Task: estimate the r²SCAN result for β-tantalum metal [P4_2/mnm, no. 136].
Answer: ∂Pa/∂T at constant strain at 300 K 3.0 MPa/K, compressive thermal stress along b per unit temperature rise in a fixed cell at 300 K 3.0 MPa/K and thermal pressure coefficient along the c axis at 300 K 3.8 MPa/K